Simulation summary

At the HSE06 hybrid DFT level, Li<sub>2</sub>ZnGeTe<sub>4</sub> [I-4] shows a conventional cell volume of 479.1 Å³ and a number of formula units Z of 2.

According to DFT (PBE), magnesium titanium oxide (MgTi<sub>2</sub>O<sub>4</sub>) [Cmcm] has a conventional cell volume (28 atoms) of 279.5 Å³ and a volume per atom of 9.982 Å³.

According to r2SCAN meta-GGA, Hg3V2O8 [R-3m] has a conventional cell volume (hexagonal axes) of 554.6 Å³ and a number of formula units Z of 3.

At the r2SCAN meta-GGA level, InTi4N5 [R-3m] shows a conventional cell volume (hexagonal axes) of 330.9 Å³ and a number of formula units Z of 3.

At the r2SCAN meta-GGA level, ErOF [Pnma] shows a conventional cell volume (12 atoms) of 141.6 Å³ and a volume per atom of 11.80 Å³.

At the HSE06 hybrid DFT level, AgCo2O4 [P2/c] shows a conventional cell volume (Z = 2) of 167.2 Å³ and a volume per atom of 11.94 Å³.

At the EAM (force field) level, the Al-Ag compound Al<sub>3</sub>Ag [Pm-3m] shows a conventional cell volume of 66.78 Å³ and a number of atoms in the cell of 4.

At the DFT (PBEsol) level, Be<sub>4</sub>Se<sub>3</sub>O [P-43m] shows a conventional cell volume of 111.0 Å³ and a number of atoms in the cell of 8.